{"formula": "CoFe2O9Sr3", "sg": "C2/m", "xc": "r²SCAN+U", "ΔE_f [eV atom⁻¹]": -2.12}
{"formula": "AgBiOSe", "sg": "P4/nmm", "case": "-3% (110) biaxial strain", "xc": "DFT-LDA", "lowest zone-centre optic mode frequency (negative when imaginary) [1/cm]": 40.92}